We ran SevenNet-l3i5 (machine-learned potential) on Zn3Mg4O7 (C2/m, No. 12) and found that its cell volume is 277.1 Å³ and its number of atoms in the cell is 28.